{"formula": "Ca4Ni3C5", "sg": "C2/m", "case": "(001) slab, terminated by Ca over C", "xc": "r²SCAN", "E_surf [J/m^2]": 0.94}